At the r²SCAN+D4 level, C8H20NCl5 in P-42m shows a cell volume of 358.4 Å³ and a number of atoms in the cell of 34.